Computed values

[GGA-PBEsol] orthorhombic CrVO4 in Cmmm, #65: volume of the unit cell = 113.9 Å³, number of atoms in the cell = 12
[PET-OMAD-S (machine-learned potential)] hexagonal Zn2SSe in P6_3mc, #186: unit-cell volume = 166.1 Å³, number of formula units Z = 2